At the r2SCAN level, MnPdPtAl in F-43m shows a total magnetic moment of 0.00 μB/formula unit.

At the r2SCAN+U level, NiHf2O6 in P321, #150 shows a total spin moment of 0.00 μB/formula unit.

According to r2SCAN, RbCuF5 in P4/mmm, #123 has a net moment of 0.00 μB/formula unit.

At the rev-vdW-DF2 level, calcite-type cobalt(II) carbonate (remark: in its own antiferromagnetic order) shows a net magnetic moment of 0.00 μB per formula unit.

At the r2SCAN level, ScMoC2 in P6_3/mmc, #194 shows a magnetic moment of 0.00 μB per formula unit.

At the PBE level, Y4Ti3NiO12 in P-1, #2 (remark: not the ground state; doubtful) shows a magnetic moment per formula unit of 2.43 μB.

According to LDA, CaMn2Te3 in P-3m1 (remark: not the ground state) has a net magnetic moment of 9.10 μB per formula unit.

At the vdW-DF-C09 level, PdCo2Ni in Pmm2, #25 (remark: another spin order may be lower) shows a total magnetic moment of 4.53 μB per formula unit.

At the r2SCAN level, CuMg2GaS4 in I-42m, #121 shows a total spin moment per formula unit of 0.00 μB.

According to r2SCAN, LaYTi2O6 in P-3m1, #164 has a magnetic moment of 0.42 μB per formula unit.

According to PBE, Mn2Ir5GeP2 in Pbam, #55 has a total magnetic moment of 0.00 μB per formula unit.

According to PBEsol, RhCo in R-3m, #166 (remark: another spin order may be lower) has a net moment m per formula unit of 2.30 μB.